First-principles data

Compound, Space group, Theory, Volume [Å³/atom]
trigonal ZrHfS4, "P-3m1, No. 164", PBE+D3(BJ), 22